Simulation summary

compound	symmetry	system	functional	result
monoclinic Ni2Pd4AgAu3 (001) surface	C2/m, no. 12	slab: large	RPBE	DFT-RPBE adsorption energy E_ads of O 2.76 eV; OOH adsorption energy using the revised PBE functional of Hammer, Hansen and Nørskov 4.39 eV; RPBE adsorption energy difference ΔE_O − ΔE_OOH -1.63 eV
tetragonal TaAu (101) surface	P4/mmm, no. 123	-	RPBE	DFT-RPBE adsorption energy E_ads of O -1.94 eV